Q: What does HSE06@PBE give for the (11-20) surface of MgPbSSe (space group P-6m2, no. 187) (5.9 Å slab)?
A: The surface EA is 4.12 eV.

Task: estimate the r2SCAN+U+rVV10 result for the (010) surface of CoSb2S2O4F12 (space group P-1) (ending in F over F and S, from the bulk band edges).
Answer: surface EA 5.02 eV